[r2SCAN meta-GGA] Ni5 P2 (space group P63cm), (10-10)-oriented surface, terminated by 2 Ni over NiP2: isotropic part of the surface stress tensor (positive for tension) = 1.7 N/m
[r²SCAN+rVV10] rock-salt CaSe, (210)-oriented surface, terminated by CaSe over CaSe: isotropic part of the surface stress tensor (positive for tension) = 0.5 N/m
[r2SCAN meta-GGA] B2 AuZn (space group Pm-3m), (111) surface, ending in half a plane of Zn over Au: isotropic part of the surface stress tensor (positive for tension) = 1.9 N/m
[r²SCAN+rVV10] Ca5 Ge1 Se6 (space group C2/m), (10-1)-oriented surface, terminated by Ca5 Ge1 Se6 over Ca5 Ge1 Se6: isotropic part of the surface stress tensor (positive for tension) = 0.7 N/m
[r2SCAN meta-GGA] L12 Pt3Zn (space group Pm-3m), (110)-oriented surface, terminated by half a plane of PtZn over 2 Pt: isotropic part of the surface stress tensor (positive for tension) = 2.0 N/m
[r2SCAN meta-GGA] Ge2 Ru2 Sm1 (space group I4/mmm), (101)-oriented surface, terminated by half a plane of Sm over Ru: isotropic part of the surface stress tensor (positive for tension) = 0.5 N/m
[r²SCAN+rVV10] HgSnS (space group P21/m), (10-1) surface, ending in Sn over S: isotropic part of the surface stress tensor (positive for tension) = 0.0 N/m
[r2SCAN meta-GGA] L21 Co2HfAl, (111)-oriented surface, terminated by half a plane of Hf over Co: isotropic part of the surface stress tensor (positive for tension) = 2.8 N/m
[r2SCAN meta-GGA] In5 Mg1 Y6 (space group Cmmm), (001)-oriented surface, terminated by half a plane of MgIn2 over 3 Y: isotropic part of the surface stress tensor (positive for tension) = 0.8 N/m
[r²SCAN+rVV10] Ge5Te6 (space group C2/m), (131) surface, ending in Ge5Te6 over Ge5Te6: isotropic part of the surface stress tensor (positive for tension) = 0.4 N/m
[r²SCAN+rVV10] Na2AuBi (space group Cmcm), (100) surface, ending in Na over AuBi: isotropic part of the surface stress tensor (positive for tension) = 0.3 N/m
[r2SCAN meta-GGA] Cu2 La2 P3 (space group C2/m), (001)-oriented surface, terminated by La over P: isotropic part of the surface stress tensor (positive for tension) = 0.3 N/m
[r2SCAN meta-GGA] SmCrS3 (space group Pnma), (100) surface, ending in S over Sm (remark: 4f levels left out): isotropic part of the surface stress tensor (positive for tension) = 1.2 N/m
[r2SCAN meta-GGA] La10 S19 (space group P42/n), (101)-oriented surface, terminated by half a plane of S over LaS: isotropic part of the surface stress tensor (positive for tension) = 0.2 N/m
[r2SCAN meta-GGA] Y2CSe (space group R-3m), (10-11) surface, ending in half a plane of Se over Y: isotropic part of the surface stress tensor (positive for tension) = 1.3 N/m
[r2SCAN meta-GGA] C4 Nb4 Ta1 (space group I4/m), (001)-oriented surface, terminated by C4 Nb4 Ta1 over C4 Nb4 Ta1: isotropic part of the surface stress tensor (positive for tension) = 2.8 N/m
[r²SCAN+rVV10] Ba1 S3 Te1 (space group Pnma), (001)-oriented surface, terminated by S over Ba: isotropic part of the surface stress tensor (positive for tension) = 0.0 N/m
[r²SCAN+rVV10] Al2 As6 Sr5 (space group Pbam), (041)-oriented surface, terminated by Al over As: isotropic part of the surface stress tensor (positive for tension) = 0.5 N/m
[r2SCAN meta-GGA] γ′-TaCo3, (110)-oriented surface, terminated by half a plane of Co over TaCo: isotropic part of the surface stress tensor (positive for tension) = 1.5 N/m
[r2SCAN meta-GGA] wurtz-stannite Cu2HgSiSe4, (110)-oriented surface, terminated by HgSe over CuSe: isotropic part of the surface stress tensor (positive for tension) = -0.3 N/m
[r2SCAN meta-GGA] A15 Nb3Ir, (111)-oriented surface, terminated by half a plane of Ir over 3 Nb: isotropic part of the surface stress tensor (positive for tension) = 3.1 N/m
[r2SCAN meta-GGA] Ge1 La1 Pd1 Sn1 (space group Cmcm), (001)-oriented surface, terminated by Ge1 La1 Pd1 Sn1 over Ge1 La1 Pd1 Sn1: isotropic part of the surface stress tensor (positive for tension) = 2.2 N/m
[r2SCAN meta-GGA] LiMgInMo3O12 (space group P-1), (001) surface, ending in 3 O over In: isotropic part of the surface stress tensor (positive for tension) = -0.2 N/m
[r2SCAN meta-GGA] Ge3 Sr1 Zn4 (space group P4/mmm), (001)-oriented surface, terminated by half a plane of Sr over Ge: isotropic part of the surface stress tensor (positive for tension) = 2.5 N/m
[r2SCAN meta-GGA] Co1 Nb4 P1 (space group P4/mcc), (100)-oriented surface, terminated by half a plane of P over Nb: isotropic part of the surface stress tensor (positive for tension) = 2.4 N/m
[r2SCAN meta-GGA] Al2 Ni1 Y1 (space group Cmcm), (010)-oriented surface, terminated by Y over 2 Al: isotropic part of the surface stress tensor (positive for tension) = 0.4 N/m
[r²SCAN+rVV10] Ga1 K3 Te3 (space group P21/c), (100)-oriented surface, terminated by KTe over K: isotropic part of the surface stress tensor (positive for tension) = 0.2 N/m